CsCuPuSe3 in Cmcm
functional: r²SCAN+rVV10
closest Cu–Se contact distance: 2.41 Å
closest Pu–Se contact distance: 2.81 Å
closest Cs–Se contact distance: 3.58 Å